First-principles data

NbMn4In [F-43m] | PBEsol | cell volume: 312.2 Å³ | number of atoms in the cell: 24
double perovskite ScPb₂SbO₆ | MACE-MPA-0 (machine-learned potential) | cell volume (40 atoms): 551.3 Å³
LiTlTeO₃ [#160] | r²SCAN | cell volume (hexagonal axes): 329.0 Å³ | number of formula units Z: 3
Ti₂Te₂P [#166] | r2SCAN+D3(BJ) | cell volume (hexagonal axes): 326.9 Å³ | number of formula units Z: 3